DFT results

Formula  Symmetry  System  Method  Remark  Result
FeGaB metallic glass (atomic ratio Fe:Ga:B = 62:17:21)  -  -  r²SCAN  a learned potential made the glass  density 7.336 g/cm³; mean coordination 11.82; mean bond length 2.484 Å; formation energy -0.007 eV/atom
barium germanate  R-3  -  GGA-PBEsol  -  static dielectric constant 15.3
PdPtAu<sub>2</sub>Sn<sub>6</sub>  P2<sub>1</sub>/c  -  r²SCAN  -  mean Bader charge (Pd) -0.68 e; mean Bader charge (Pt) -1.15 e; mean Bader charge (Au) -0.80 e; mean Bader charge (Sn) 0.57 e
tetragonal Bi2 Br1 O4 Tb1  P4/mmm, #123  Fe at the Tb position, in the growth that favours it most  r2SCAN with HSE06 band edges  -  formation energy with Fermi level in mid gap 1.55 eV